Crystal	Space group	Method	Result
LiAg$_2$VO$_4$	I$\bar{4}$	HSE06	calculated smallest direct band-gap energy E$_g$,dir 3.19 eV; calculated fundamental gap including spin–orbit effects 2.90 eV
BaTe$_2$F$_{10}$	C2/c	GW (G0W0 from r²SCAN)	calculated smallest direct band-gap energy E$_g$,dir 8.67 eV; quasi-particle pole strength at the valence band top 0.82; quasiparticle residue at the bottom of the conduction band 0.85; calculated fundamental gap including spin–orbit effects 8.45 eV; calculated lowest direct bandgap including spin-orbit interaction 8.57 eV
rhombohedral Cd2ScPaO6	R3	HSE06	calculated smallest direct band-gap energy E$_g$,dir 4.26 eV; calculated fundamental gap including spin–orbit effects 4.04 eV; calculated lowest direct bandgap including spin-orbit interaction 4.25 eV
BaBiCuF$_7$	P1	r2SCAN	calculated smallest direct band-gap energy E$_g$,dir 1.52 eV